MoO2 (space group Pnma) by HSE -> aa component of the lattice thermal conductivity tensor at 300 K (phonon Boltzmann equation, DFT-HSE06) 27.35 W m⁻¹ K⁻¹, lattice thermal conductivity along the b axis at 300 K from the Boltzmann transport equation with HSE06 22.70 W m⁻¹ K⁻¹, c-axis lattice thermal conductivity at 300 K from the Boltzmann transport equation with HSE06 16.82 W m⁻¹ K⁻¹, MFP below which phonons contribute 50% of κ_lat at 300 K (HSE06, BTE) 115.4 nm, mean lattice contribution to the thermal conductivity at 300 K with all elements monoisotopic (Boltzmann equation, HSE06) 23.36 W m⁻¹ K⁻¹, four-phonon scattering rate normalized to the total rate for heat-carrying phonons at 300 K (BTE at the HSE06 level) 1.3 %
orthorhombic Cs2Zn3S4 (space group Ibam, #72) by HSE -> aa component of the lattice thermal conductivity tensor at 300 K (phonon Boltzmann equation, DFT-HSE06) 1.67 W m⁻¹ K⁻¹, lattice thermal conductivity along the b axis at 300 K from the Boltzmann transport equation with HSE06 1.44 W m⁻¹ K⁻¹, c-axis lattice thermal conductivity at 300 K from the Boltzmann transport equation with HSE06 0.76 W m⁻¹ K⁻¹, MFP below which phonons contribute 50% of κ_lat at 300 K (HSE06, BTE) 9.6 nm, mean lattice contribution to the thermal conductivity at 300 K with all elements monoisotopic (Boltzmann equation, HSE06) 1.30 W m⁻¹ K⁻¹, four-phonon scattering rate normalized to the total rate for heat-carrying phonons at 300 K (BTE at the HSE06 level) 15.3 %